Crystal, Symmetry, Theory, Basal-plane ρ_e-ph at room temperature [uOhm cm], 300 K lattice-scattering resistivity along c [uOhm cm], Electron-phonon mass enhancement parameter λ, Electron mean free path λ (300 K) [nm]
Cu-Zn-Al compound CuZn2Al, I-4m2, r2SCAN, 5.788, 6.471, 0.404, 13.15